compound	space group	theory	Z factor at the valence band edge	Z(CBM)
Rb2PtAs2	Cmcm	GW (G0W0 from r2SCAN)	0.72	0.77
BiCuO2	C2/m	GW (G0W0 from r2SCAN)	0.68	0.81
Ba₃Cu₂Zn₂As₄	No. 164	GW (G0W0 from HSE06)	0.77	0.79
half-Heusler YPdBi	F-43m	GW (G0W0 from HSE06)	0.75	0.76
Sr2Cu3O5	Cmmm	GW (G0W0 from r2SCAN)	0.67	0.67
CoIrF₆	No. 148	GW (G0W0 from r2SCAN)	0.50	0.64
infinite-layer SrCuO2	P4/mmm	GW (G0W0 from HSE06)	0.77	0.84